Computed values

Formula; Symmetry; Functional; Density [g cm⁻³]; Decomposition energy (negative if stable) [meV/atom]; Cohesion energy [eV/atom]; Density of states at the Fermi energy [per eV per atom]
PbS4SnTa2; P-3m1, No. 164; r2SCAN meta-GGA; 7.88; 20; 5.20; 0.27